Simulation summary

With r2SCAN+rVV10, we obtain for Ti3Na2Br8 [R-3m] a cell volume (hexagonal axes, 39 atoms) of 1071 Å³.